DFT results

* triclinic C15H10ClNO (space group No. 2): r2SCAN+rVV10 EFG tensor eigenvalue Vzz for O 17.0 ×10²¹ V/m², EFG asymmetry parameter η at the O site 0.28, magnitude of the O quadrupole coupling constant 10.5 MHz, highest O NQR frequency 3.10 MHz, EFG tensor eigenvalue Vzz for N 12.0 ×10²¹ V/m², EFG asymmetry parameter η at the N site 0.65
* monoclinic ordered Cs0.5Rb0.5Cl3 (space group No. 10): HSE06 calculated min. direct gap 3.82 eV, calculated band gap in the presence of spin-orbit coupling 3.73 eV
* CoPt3O6 (space group Cmmm): r2SCAN+U and PBEsol+U high-frequency dielectric constant ε∞ 13.4, vibrational part of the static dielectric constant 3.71, refractive index (RI) 3.66, birefringence magnitude 1.023, R (below Eg) 0.326, electronic contribution to the polarizability 21.5 Å³ per formula unit
* P4/mmm Ba2Nb5O9(001) on C2/m AlNbO4(001): r2SCAN+rVV10 shortest distance across the interface 2.30 Å, interfacial dipole -0.577 eV
* monoclinic AlZn4Ag (space group No. 15): r2SCAN average Bader volume per Ag atom 19.8 Å³, average Bader volume per Zn atom 15.2 Å³, average Bader volume per Al atom 11.9 Å³
* monoclinic Ga2Pt4La3 (space group No. 12): r2SCAN spectral position of the reflectivity minimum 510 nm, reflectivity at the dip 41 %
* triclinic C8H11BF4N6O2 (space group No. 2): r2SCAN+rVV10 conduction-band effective mass 7.90 m_e
* LaSc2Au4Al (space group R-3m): r2SCAN occupation n_5d per Au atom 9.6, occupied Au 5d band centre relative to EF -5.31 eV, occupation n_3p per Al atom 2.7, occupied Al 3p band centre relative to EF -3.60 eV